## BrInS (P3m1)
r²SCAN+rVV10 results
theoretical minimum direct band gap: 2.73 eV

## F₆K₃Y (P2₁/c)
r²SCAN0 results
theoretical minimum direct band gap: 10.08 eV
density: 2.90 g cm⁻³
energy above the lowest-energy combination of other phases: 22 meV per atom